Computed values

r²SCAN gives rhombohedral Na2IrTeO6 (R3, #146) an iridium site moment of 0.46 μ_B. r²SCAN predicts that orthorhombic BaSr2Cd4 (Immm, #71) has a Ba 5d partial density of states at the Fermi level per eV per Ba atom of 1.42, a Sr 4d partial density of states at the Fermi level per eV per Sr atom of 1.00 and a Cd 4d partial density of states at the Fermi level per eV per Cd atom of 0.005. r²SCAN predicts that cubic Pd2CuSb (Fm-3m, #225) has an average Bader charge of Pd of -0.36 e, an average Bader charge of Cu of 0.25 e and an average Bader charge of Sb of 0.48 e. r2SCAN shifted to the HSE06 gap predicts that CdTcO4I (C2/m) has a calculated absorption onset relative to the band gap of 0.21 eV, a direct absorption onset at α = 10 μm⁻¹ of 2.94 eV, an α_dir(589 nm) of 0.00 per μm and an ideal solar conversion efficiency of a 0.5 micron thick PV cell without phonon-assisted absorption of 14.5 %. SCAN+rVV10 gives β-oxygen (O) a maximum local spin moment of 0.832 μ_B. r2SCAN+rVV10 predicts that an I4/mmm TaNi2(001)/Fm-3m Pt(100) junction has a work per unit area to separate the interface into two free surfaces of 5.12 J m⁻², a minimum interfacial distance of 2.38 angstrom and a contact potential Vc of -0.60 eV. r²SCAN gives rhombohedral Y3TiNi8 (R3m, #160) an optical dielectric constant (real part, 633 nm) of -11 and an imaginary part of the dielectric function at 633 nm of 23. r2SCAN with HSE06 band edges predicts that F on O's site in BaV2TeO8 (P21/c) (site 4e at 0.37 0.54 0.95, in the growth that favours it most) has a defect formation energy of the +1 charge state for EF at the valence band edge of -1.34 eV and a defect formation energy of the 0 charge state for EF at the valence band edge of 0.92 eV. r²SCAN predicts that monoclinic Au3O2(CO3)2 (P21/c, #14) has a cell volume per atom of 13.7 Å3/atom. r²SCAN predicts that monoclinic LiAg3Ir2O6 (C2/m, #12) has an elastic modulus c46 of 0.2 GPa. r²SCAN predicts that tetragonal YWMnSi2 (I-4m2, #119) has an optical dielectric constant (real part, 633 nm) of 5.9 and an imaginary part of the dielectric function at 633 nm of 21. r2SCAN+rVV10 predicts that tetragonal Rb2TlInSe4 (I-4, #82) has a nearest-neighbour In–Se distance of 2.59 angstrom, a nearest-neighbour Tl–Se distance of 2.66 angstrom and a nearest-neighbour Rb–Se distance of 3.38 angstrom.